DFT results

Crystal & Symmetry & System & Theory & Remark & Result & experiment \\
\hline
CdZn$_4$Te$_5$ & P3m1, no. 156 & - & DFT-HSE06 & - & calculated least direct gap 1.81 eV; calculated band gap with spin-orbit coupling 1.50 eV & - \\
K$_4$PbO$_4$ & P$\bar{1}$, no. 2 & - & DFT-HSE06 & - & calculated least direct gap 3.23 eV; calculated band gap with spin-orbit coupling 3.24 eV; calculated least direct gap with spin-orbit coupling 3.24 eV & - \\
Sr2LaV3O9 & C2/m & - & DFT-HSE06 & - & calculated least direct gap 1.43 eV & - \\
Zr3TiSn4O12 & P1 & - & DFT-r2SCAN & - & calculated least direct gap 2.44 eV & - \\
C$_{10}$H$_{14}$F$_3$NO$_3$S & P2$_1$, no. 4 & - & DFT-HSE06 & - & calculated least direct gap 4.04 eV; calculated band gap with spin-orbit coupling 4.04 eV & - \\
(NH$_4$)$_2$PdCl$_6$ & P2$_1$/c, no. 14 & - & DFT-HSE06 & - & calculated least direct gap 2.20 eV; calculated band gap with spin-orbit coupling 2.19 eV & - \\
SrYScTe4 & P2/m & - & r2SCAN+rVV10 & - & calculated least direct gap 0.62 eV; calculated band gap with spin-orbit coupling 0.36 eV & - \\
CaSn2I6 & R-3m & - & r2SCAN+rVV10 & - & calculated least direct gap 2.17 eV; calculated band gap with spin-orbit coupling 1.97 eV & - \\
BaY2MnS5 & I4/mcm & - & DFT-HSE06 & - & calculated least direct gap 2.09 eV & - \\
Li$_2$BaGeSeS$_3$ & Cm, no. 8 & - & DFT-HSE06 & - & calculated least direct gap 2.96 eV; calculated band gap with spin-orbit coupling 2.96 eV & - \\
CsTmHgS$_3$ & Cmcm, no. 63 & - & DFT-HSE06 & 4f levels left out & calculated least direct gap 3.06 eV; calculated band gap with spin-orbit coupling 3.04 eV & - \\
Cr$_{0.5}$Mo$_{0.5}$Si$_2$ & P6$_2$22, no. 180 & configurationally random alloy & DFT-HSE06 & - & calculated least direct gap 1.31 eV; calculated gap bowing -0.11 eV & - \\
Cs$_2$KRuCl$_6$ & Fm$\bar{3}$m, no. 225 & - & DFT-HSE06 & - & calculated least direct gap 2.19 eV & - \\
BaBe$_2$SnCl$_8$ & R$\bar{3}$, no. 148 & - & DFT-HSE06 & - & calculated least direct gap 4.85 eV; calculated band gap with spin-orbit coupling 4.54 eV; calculated least direct gap with spin-orbit coupling 4.60 eV & - \\
pyrochlore Ca$_2$Sb$_2$O$_7$ & - & - & GW (G0W0 from r2SCAN) & - & calculated least direct gap 2.22 eV; quasiparticle weight at valence top 0.75; quasiparticle weight at conduction bottom 0.82; calculated band gap with spin-orbit coupling 2.22 eV; calculated least direct gap with spin-orbit coupling 2.22 eV & Ca2Sb2O7 (Imma): band gap = 4.02 eV \\
SnGeTe$_2$ & Pm, no. 6 & - & GW (G0W0 from HSE06) & - & calculated least direct gap 0.33 eV; quasiparticle weight at valence top 0.77; quasiparticle weight at conduction bottom 0.77 & - \\